Formula; Space group; Theory; Remark; Result
orthorhombic ordered Hf0.25Zr0.75Pt2; #71; HSE06; -; volume of the conventional unit cell (24 atoms) 415.0 Å³
tetragonal Cu-Rh-Ti-Al compound Cu4Rh2Ti5Al; #107; r2SCAN; -; unit cell volume (24 atoms) 342.1 Å³
orthorhombic tin(II) telluride (SnTe); #62; rev-vdW-DF2; -; "unit cell volume 257.3 Å³; number of formula units Z 4"
AlB2-type yttrium diboride; -; PBE; -; cell volume V (Z = 1) 36.26 Å³
SrLaMnNbO6; Pc; r2SCAN; -; volume of the conventional unit cell (Z = 2) 263.4 Å³
tetragonal CdLi2Se4Si; #121; HSEsol; -; unit-cell volume (Z = 2) 371.1 Å³
NbRu; Pmmn; TM; -; "unit cell volume (Z = 2) 63.34 Å³; volume per atom 15.84 Å³"
triclinic bismuth zirconium oxide BiZr15O32; #1; PBE0; -; unit cell volume (48 atoms) 568.8 Å³
tetragonal Hf-Ni-Al compound Hf4NiAl; #97; HSE06; -; "volume of the unit cell 229.4 Å³; number of atoms in the cell 12"
hexagonal scandium beryllium boride ScBe3B2; #191; r2SCAN; -; conventional cell volume (6 atoms) 54.66 Å³
orthorhombic Hf-Fe-Al compound HfFe2Al; #71; HSEsol; doubtful: the run may have ended in a false, metastable or unconverged electronic or spin state; "cell volume V 105.1 Å³; number of atoms in the cell 8"
orthorhombic Ge3SiSn2; #44; SevenNet-l3i5 (machine-learned potential); -; "volume of the unit cell (Z = 2) 320.8 Å³; volume per atom 26.73 Å³"
tetragonal BeN2OZn3; #123; MS1; doubtful: the cell isn't fully relaxed; "volume of the conventional unit cell 71.82 Å³; number of formula units Z 1"
trigonal lead chlorofluoride (PbClF); #157; r2SCAN+rVV10; -; "conventional cell volume 182.2 Å³; number of formula units Z 3"
orthorhombic francium rubidium bromide Fr4RbBr5; #71; HSE06; -; "cell volume V 1014 Å³; number of formula units Z 2"
monoclinic Ca-Ga-Sn compound Ca3Ga2Sn4; #12; r2SCAN; -; "cell volume V 486.4 Å³; number of formula units Z 2"
trigonal Mg-Pd-Ga compound Mg2Pd3Ga; #164; OFR2; -; unit cell volume (6 atoms) 89.32 Å³
hexagonal Ru-Pt compound Ru5Pt; #187; PBEsol; -; cell volume (Z = 1) 81.74 Å³
tetragonal Sc-Ni-Zn compound Sc3Ni2Zn; #123; HISS; -; conventional cell volume (Z = 1) 99.84 Å³
tetragonal germanium tetrachloride (GeCl4); #121; SevenNet-l3i5+D3(BJ) (machine-learned potential); -; "unit cell volume 295.7 Å³; number of formula units Z 2"
Ga5As4P; Imm2; PBEsol; -; "unit-cell volume 442.4 Å³; number of formula units Z 2"
tetragonal cesium rubidium selenide CsRbSe; #129; PBEsol; -; "unit cell volume 267.5 Å³; number of formula units Z 2; volume per atom 44.59 Å³"
hexagonal sodium barium arsenide NaBaAs; #189; PBEsol; -; unit cell volume (9 atoms) 266.1 Å³
monoclinic Br3I5Mg4; #8; PBE+D3(BJ); -; "unit-cell volume 746.5 Å³; number of formula units Z 2"
tetragonal SrZrO3; I4/mcm; r2SCAN; -; "unit-cell volume 278.4 Å³; number of atoms in the cell 20; volume per atom 13.92 Å³"
cubic Ti-Ag-In compound Ti6AgIn; #200; PBEsol; -; "unit cell volume 134.2 Å³; number of formula units Z 1"
trigonal ordered LiBr0.8Cl0.2; #156; r2SCAN; -; "unit cell volume 481.8 Å³; number of atoms in the cell 20"
ScAlP2; P4/nmm; r2SCAN+rVV10; -; "conventional cell volume 159.5 Å³; number of formula units Z 2"
orthorhombic cobalt diselenide (CoSe2); #60; r2SCAN; -; unit-cell volume (Z = 4) 208.2 Å³
cubic perovskite lead hafnate; -; PBE; -; "volume of the unit cell 71.60 Å³; number of formula units Z 1; volume per atom 14.32 Å³"
Al2Ga2PAs2Sb; P2; PET-OMat-S (machine-learned potential); -; "conventional cell volume 195.7 Å³; number of atoms in the cell 8"
monoclinic barium niobium oxide Ba2Nb2O7; #12; r2SCAN; -; unit cell volume (Z = 2) 449.0 Å³